When Li$_{2}$Mg$_{5}$N$_{4}$ (space group I-42m) is calculated with r²SCAN, the conventional cell volume is 247.5 Å³ and the number of formula units Z is 2. We ran mBEEF on MoAg (space group Pmma) and found that its cell volume V is 63.94 Å³ and its number of formula units Z is 2. When MgZr$_{3}$ (space group Cmcm) is calculated with r²SCAN, the cell volume V (Z = 4) is 367.2 Å³. When AlGaN$_{2}$ (space group P-4m2) is calculated with TPSS, the volume of the unit cell is 88.48 Å³, the number of formula units Z is 2 and the volume per atom is 11.06 Å³. When Hf$_{3}$Si$_{2}$ (space group P4/mbm) is calculated with rev-vdW-DF2, the volume of the conventional unit cell (10 atoms) is 178.6 Å³. We ran r²SCAN on Y$_{6}$NiSn$_{2}$ (space group P-62m) and found that its unit cell volume is 246.7 Å³ and its number of formula units Z is 1. We ran GFN1-xTB (tight binding) on PbSi3CGe3 (space group R3m) and found that its volume of the conventional unit cell (hexagonal axes, 24 atoms) is 518.9 Å³. When Ni$_{3}$Pb (space group Pm-3m) is calculated with PET-OMAD-S (machine-learned potential), the volume of the conventional unit cell is 52.90 Å³ and the number of formula units Z is 1. We ran r2SCAN+D3(BJ)-ATM on YAgSe$_{2}$ (space group P-3m1) and found that its unit-cell volume is 95.01 Å³ and its number of formula units Z is 1. We ran optB88-vdW on CrB-type NbB (space group Cmcm) and found that its unit cell volume is 92.08 Å³ and its number of formula units Z is 4. We ran GGA-PBEsol on Sr$_{2}$TiHfO$_{6}$ (space group P4/mmm) and found that its unit cell volume is 128.4 Å³ and its number of formula units Z is 1. When Hg$_{3}$RbNa$_{2}$BiAs (space group P3m1) is calculated with PET-MAD-S 1.6 (machine-learned potential), the unit-cell volume (8 atoms) is 247.5 Å³.